crystal; symmetry; method; real permittivity ε′ at 633 nm; ε″(633 nm)
Mn₂LaSi₂B; P4/mmm; r²SCAN; 0.12; 18
BaAg2Al2; I4/mmm; r²SCAN; -13; 18
Al₄ZnPd₃Sr₂; P-4m2; r²SCAN; -13; 13
ScGa; I41/amd; r²SCAN; -5.4; 15
SnHgSe; Cmcm; r2SCAN+rVV10; 15; 23
Ga₃ZnCa₂; Fmmm; r²SCAN; 0.26; 28
InAgPdHf; F-43m; r²SCAN; -2.8; 13
1T-CoTe₂; -; r2SCAN+rVV10; 2.1; 21
GaZn₅Hf₆; Immm; r²SCAN; 3.6; 29
Ru₄TmB₄; I4₁/acd; r²SCAN; 6.6; 29
Sc3CoRh2; P4/mmm; r²SCAN; -2.6; 12
Ir₂Rh₂FeY₂B₄; Fmmm; r²SCAN; 8.2; 22
Ga₄Ir₂Sc; R-3m; r²SCAN; 2.7; 12
PdPtAu6; P4/mmm; r²SCAN; -7.1; 14
Ir₆NbZr; P4/mmm; r²SCAN; 18; 25
Ga₂CuHf; P4/mmm; r²SCAN; 8.0; 19